famatinite Cu3SbS4 (I-42m), (111) surface | r2SCAN | surface energy 0.34 J/m^2
RhPdAs (P4/nmm), (100) facet, film 3.9 angstroms in thickness | HISS (remark: doubtful: it includes the strain energy of another functional's geometry) | surface energy 1.37 J/m^2
Cu2InSn (Pmmn), (100) facet, film 4.1 angstroms in thickness | LDA (remark: doubtful: it includes the strain energy of another functional's geometry) | surface energy 1.26 J/m^2
BiTiRuO6 (P312), (10-11) facet | r2SCAN | surface energy 0.78 J/m^2
K3SbO4 (P2/c), (010) facet | r2SCAN | surface energy 0.36 J/m^2
Sc2MgTi (P4/mmm), (101) surface, ending in half a plane of Ti over Sc | r2SCAN | surface energy 1.37 J/m^2
Fe4GaAl5 (P4/mmm), (110) facet, film 4.1 angstroms in thickness | PBEsol+SOC | surface energy 1.72 J/m^2
Ta3AsTe3 (P63/m), (20-21) facet | PBEsol | surface energy 0.99 J/m^2